monoclinic K2LiTl3I6 [C2/m] was studied in r²SCAN+rVV10, where its mean Bader basin volume (K) equals 22.1 Å³, its mean Bader basin volume (Li) equals 4.7 Å³, its mean Bader basin volume (Tl) equals 34.3 Å³ and its mean Bader basin volume (I) equals 53.9 Å³.